First-principles data

La3RhGa2 [Pnma] was studied in r2SCAN, where its unit-cell volume equals 656.4 Å³ and its number of atoms in the cell equals 24.

TiNb15Co16Ge12Si4 [I-43m] was studied in r2SCAN, where its unit-cell volume equals 1443 Å³ and its number of atoms in the cell equals 96.

Within MACE-MPA-0 (machine-learned potential), PtSb2 [Fm-3m] is found to have a unit-cell volume of 295.1 Å³ and a number of formula units Z of 4.

Within r2SCAN+rVV10, C16H12N2O2 [P-1] is found to have a unit-cell volume of 283.2 Å³ and a number of formula units Z of 1.

Within rigid-ion Morse (force field), GeSi3O8 [R3m] is found to have a unit-cell volume (hexagonal axes) of 645.8 Å³ and a number of formula units Z of 3.

FeCuSi [Cmcm] was studied in PBEsol, where its unit-cell volume equals 133.4 Å³ and its number of atoms in the cell equals 12.

Within r2SCAN+U, CaYMn2O6 [Pmn21] is found to have a unit-cell volume (Z = 2) of 216.0 Å³ and a volume per atom of 10.80 Å³.

Within r2SCAN+U, LaCu2O4 [C2/c] is found to have a unit-cell volume of 337.7 Å³, a number of atoms in the cell of 28 and a volume per atom of 12.06 Å³.

ordered Ga0.5Al1.5NAs [P3m1] was studied in r2SCAN, where its unit-cell volume equals 130.3 Å³ and its number of atoms in the cell equals 8.

Cd9O2S7 [P21] was studied in r2SCAN+rVV10, where its unit-cell volume equals 816.5 Å³, its number of atoms in the cell equals 36 and its volume per atom equals 22.68 Å³.

MoFeNi6 [P-6m2] was studied in r2SCAN, where its unit-cell volume equals 90.00 Å³, its number of atoms in the cell equals 8 and its volume per atom equals 11.25 Å³.

YCuAs [P63/mmc] was studied in PBEsol, where its unit-cell volume (6 atoms) equals 110.1 Å³.